{"formula": "WTa2", "sg": "I4/mmm", "case": "(001) slab, 4.9 Å film", "xc": "DFT (r2SCAN)", "remark": "doubtful", "E_vac − E_F [eV]": 3.59}
{"formula": "Mn3Au11", "sg": "C2/m", "case": "(100) surface, ending in 2 Au over 2 Au and MnAu", "xc": "DFT (r2SCAN)", "E_vac − E_F [eV]": 4.75}
{"formula": "BaAuO2", "sg": "R-3m", "case": "(11-20) surface, 10.4 Å film", "xc": "DFT (PBEsol)", "E_vac − E_F [eV]": 4.48}
{"formula": "Al4Ni4CoTi", "sg": "Cm", "case": "(010) slab, 4.1 Å film", "xc": "DFT (PBEsol)", "E_vac − E_F [eV]": 4.76}
{"formula": "ZnIr6Ti5", "sg": "Immm", "case": "(001) slab, 18.5 Å film", "xc": "HSE12s", "E_vac − E_F [eV]": 4.66}
{"formula": "L12 TiAl3", "sg": "Pm-3m", "case": "(111) surface, 4.6 Å film", "xc": "r2SCAN+rVV10", "E_vac − E_F [eV]": 4.44}
{"formula": "ZnPd2", "sg": "I4/mmm", "case": "(110) slab", "xc": "DFT-LDA", "E_vac − E_F [eV]": 5.27}
{"formula": "PtSrAs", "sg": "P6_3/mmc", "case": "(11-24) slab", "xc": "r2SCAN+rVV10", "E_vac − E_F [eV]": 3.64}
{"formula": "Fe3MnTaGe", "sg": "P6_3mc", "case": "(10-10) slab", "xc": "r2SCAN+rVV10", "E_vac − E_F [eV]": 4.65}
{"formula": "Mo6KS8", "sg": "R-3", "case": "(01-12) slab, terminated by half a plane of S over Mo", "xc": "DFT (r2SCAN)", "E_vac − E_F [eV]": 5.14}
{"formula": "Fe3Co2Al3", "sg": "R3m", "case": "(10-11) surface, ending in Fe over Fe and Co", "xc": "DFT (r2SCAN)", "E_vac − E_F [eV]": 3.63}
{"formula": "Sc4GeTe3", "sg": "I4/mmm", "case": "(100) slab, terminated by Sc4GeTe3 over Sc4GeTe3", "xc": "DFT (r2SCAN)", "E_vac − E_F [eV]": 3.40}
{"formula": "Be3Mo", "sg": "R-3m", "case": "(10-11) slab", "xc": "DFT (r2SCAN)", "E_vac − E_F [eV]": 4.81}
{"formula": "Sr3YMg4", "sg": "P4/mmm", "case": "(001) surface, ending in Sr over Mg and Y", "xc": "DFT (r2SCAN)", "E_vac − E_F [eV]": 2.86}
{"formula": "Ta2Fe3Ga", "sg": "P63/mmc", "case": "(11-22) surface", "xc": "DFT (r2SCAN)", "E_vac − E_F [eV]": 4.22}
{"formula": "ordered FeGa0.25Al0.75", "sg": "Pmmm", "case": "(112) slab", "xc": "DFT (r2SCAN)", "E_vac − E_F [eV]": 4.72}
{"formula": "Bi4Sc5Te", "sg": "I4/m", "case": "(100) slab, terminated by ScBi over ScBi, ScBi and ScBi", "xc": "r2SCAN+rVV10", "E_vac − E_F [eV]": 3.99}
{"formula": "Mo3TaTi", "sg": "Fmm2", "case": "(010) slab, 4.5 Å film", "xc": "r2SCAN+SOC", "E_vac − E_F [eV]": 4.62}
{"formula": "HfPtAl", "sg": "P-62m", "case": "(0001) surface, ending in Hf3Pt over Pt2Al3", "xc": "DFT (r2SCAN)", "E_vac − E_F [eV]": 4.29}
{"formula": "CrMo4W4", "sg": "Fmmm", "case": "(001) slab, 13.2 Å film", "xc": "HSE12s", "E_vac − E_F [eV]": 4.75}
{"formula": "GaIn2Sc3", "sg": "P4/mmm", "case": "(110) slab, terminated by GaIn2Sc3 over GaIn2Sc3", "xc": "DFT (r2SCAN)", "E_vac − E_F [eV]": 3.77}
{"formula": "Ga3Ru2La2", "sg": "P-1", "case": "(011) slab, terminated by LaGa over Ru", "xc": "DFT (r2SCAN)", "E_vac − E_F [eV]": 3.24}
{"formula": "Sc6In2N", "sg": "Fm-3m", "case": "(111) surface, 20.6 Å film", "xc": "HISS", "E_vac − E_F [eV]": 4.02}
{"formula": "Au4In2Sb", "sg": "R-3m", "case": "(11-20) surface, 3.6 Å film", "xc": "hybrid DFT (HSE06)", "E_vac − E_F [eV]": 4.45}